Computed values

compound  method  cell volume [Å³]  number of atoms in the cell  volume per atom [Å³]
zircon GdVO<sub>4</sub>  HSE06  329.8  24  13.74